Calculated properties

B1 La1 N2 (P$\bar{1}$, no. 2) was studied in r2SCAN, where its electrons per atom (filled shells, N 2p) equals 4.0 and its band centre from the valence band top (filled shells, N 2p) equals -2.46 eV.
Bi1 Pd1 Pt2 (Imma, no. 74) was studied in r2SCAN, where its electrons per atom (filled shells, Pd 4d) equals 9.3, its band centre from the Fermi level (filled shells, Pd 4d) equals -2.81 eV, its electrons per atom (filled shells, Pt 5d) equals 9.1, its band centre from the Fermi level (filled shells, Pt 5d) equals -3.01 eV, its electrons per atom (filled shells, Bi 6s) equals 1.8 and its band centre from the Fermi level (filled shells, Bi 6s) equals -11.24 eV.